Compound & Space group & Theory & Softest optical mode frequency at q = 0 (negative if unstable) [cm⁻¹] \\
\hline
B20 NiSi & P213 & GGA-PBE & 112.0 \\
K2PtCl6-type rubidium hexachlorotitanate(IV) & - & GGA-PBEsol & 40.12 \\